Calculated properties

compound & theory & density [g/cm³] & energy above competing phases [meV/atom] & cohesive energy [eV/atom] & measured \\
\hline
double perovskite Ba2InSbO6 & r²SCAN & 7.08 & -73 & 5.02 & Ba2InSbO6 (tetragonal): density = 7.33 g/cm³ \\